Simulation summary

cubic BiIrSe in P2₁3, no. 198
functional: r2SCAN, static, by perturbation theory
static SHG d_max (parallel polarizations): 102.28 pm/V
static powder d_eff: 74.86 pm/V